DFT results

Compound  Symmetry  System  Method  Remark  Result
C3Ge2Si3  P3m1  +3% [11-20]/[1-100] shear strain  PET-OMAD-S (machine-learned potential)  -  lowest optical phonon at the zone centre (negative if imaginary) 95.05 cm⁻¹
AsCdOPr  P4/nmm  -  DFT-HSE06  4f levels left out  calculated band gap 1.71 eV
BiLaO6Sr2  P21/c  -  r2SCAN+rVV10  -  density 6.54 g/cm³; energy above competing phases -16 meV/atom; cohesive energy 5.43 eV/atom
BeTe2Zn  Pmn21  native Te interstitial (Te_i), at the allowed chemical potentials that minimize its formation energy  r2SCAN+rVV10 with HSE06 band edges  -  formation energy with Fermi level at valence band top (charge +2) 3.17 eV; formation energy with Fermi level at valence band top (charge +1) 2.88 eV; formation energy with Fermi level at valence band top (charge 0) 2.77 eV; formation energy with Fermi level at valence band top (charge -1) 4.77 eV; formation energy with Fermi level at valence band top (charge -2) 6.82 eV